Simulation summary

When Cu$_{3}$Mg$_{3}$(AsO$_{4}$)$_{4}$ (#14) is calculated with r²SCAN+U, the conventional cell volume (Z = 2) is 624.0 Å³ and the volume per atom is 12.00 Å³.
When RbInSiTe$_{4}$ (#11) is calculated with r²SCAN+rVV10, the unit-cell volume (Z = 2) is 516.5 Å³.
When BaCaAg$_{2}$P$_{2}$ (#164) is calculated with PET-MAD-S 1.6 (machine-learned potential), the unit cell volume (6 atoms) is 140.1 Å³.
When HgBe$_{3}$S$_{3}$Te (#156) is calculated with PET-MAD-S 1.6+D3(BJ) (machine-learned potential), the volume of the unit cell (8 atoms) is 149.6 Å³ and the volume per atom is 18.70 Å³.
When B2 NiMn (Pm-3m) is calculated with SCAN+rVV10, the volume of the unit cell is 24.35 Å³ and the number of formula units Z is 1.
When AgAuAl$_{2}$S$_{4}$ (#82) is calculated with PBEsol+D3, the volume of the unit cell (Z = 2) is 324.3 Å³ and the volume per atom is 20.27 Å³.
We ran DFT-r2SCAN on Sr5Al9 (R-3m) and found that its unit-cell volume (hexagonal axes, 42 atoms) is 1060 Å³.
When SiSn (#40) is calculated with DFT-PBEsol, the cell volume V is 430.2 Å³ and the number of formula units Z is 8.
When rhombohedral Hf3AuN (No. 167) is calculated with DFT-PBE, the conventional cell volume (hexagonal axes, 30 atoms) is 514.5 Å³.
We ran PET-MAD-S 1.6 (machine-learned potential) on SiGe (#51) and found that its volume of the unit cell is 85.56 Å³ and its number of formula units Z is 2.
When TaNbP2 (Imm2) is calculated with DFT-PBE, the cell volume V is 127.7 Å³ and the number of formula units Z is 2.
When Ba5Au2Sb (I4/mcm) is calculated with DFT-r2SCAN, the unit cell volume is 1241 Å³, the number of formula units Z is 4 and the volume per atom is 38.79 Å³.
When FeTa$_{3}$O$_{2}$ (#63) is calculated with DFT-PBE, the conventional cell volume is 305.8 Å³ and the number of atoms in the cell is 24.
We ran DFT-r2SCAN on Ga2Si2O7 (C2/m) and found that its cell volume V is 228.6 Å³ and its number of atoms in the cell is 22.
We ran DFT-HSE06 on Sn$_{2}$Pb$_{5}$Si (#156) and found that its cell volume is 294.7 Å³, its number of formula units Z is 1 and its volume per atom is 36.83 Å³.
When LiSePS (#6) is calculated with DFT-PBEsol, the volume of the unit cell (4 atoms) is 73.87 Å³.
When AgCdI$_{3}$ (#148) is calculated with DFT-HSE06, the unit cell volume (hexagonal axes) is 1160 Å³ and the number of formula units Z is 6.
When In$_{2}$GaAlN$_{4}$ (#42) is calculated with DFT-PBE, the volume of the unit cell is 860.7 Å³ and the number of atoms in the cell is 64.
When Cu$_{4}$O$_{3}$ (#141) is calculated with HSE06+D3, the unit cell volume (Z = 4) is 325.6 Å³ and the volume per atom is 11.63 Å³.
When half-Heusler TiNiGe (F-43m) is calculated with rSCAN, the unit-cell volume is 176.7 Å³ and the number of atoms in the cell is 12.
When Ti$_{2}$TaV$_{3}$C$_{4}$ (#5) is calculated with PET-OMat-S (machine-learned potential), the volume of the unit cell (Z = 2) is 231.8 Å³.
When BePO$_{3}$F (#4) is calculated with r²SCAN+rVV10, the cell volume is 132.8 Å³ and the number of atoms in the cell is 12.
We ran rVV10 on WTe2 (R3m) and found that its cell volume V (hexagonal axes, Z = 3) is 240.8 Å³.
We ran DFT-r2SCAN on LaInF$_{6}$ (#225) and found that its unit-cell volume is 684.8 Å³ and its number of atoms in the cell is 32.